First-principles data

| Formula | Method | Remark | Total thermal conductivity (T = 100 K) [W/(m K)] | Total thermal conductivity (T = 150 K) [W/(m K)] | Total thermal conductivity (T = 200 K) [W/(m K)] | Total thermal conductivity (T = 250 K) [W/(m K)] | Total thermal conductivity (T = 400 K) [W/(m K)] | Total thermal conductivity (T = 500 K) [W/(m K)] |
|---|---|---|---|---|---|---|---|---|
| amorphous Ni50B40W10 | DFT-r2SCAN | a learned potential made the glass; this method failed its lab check | 1.83 | 2.61 | 3.33 | 4.03 | 6.14 | 7.55 |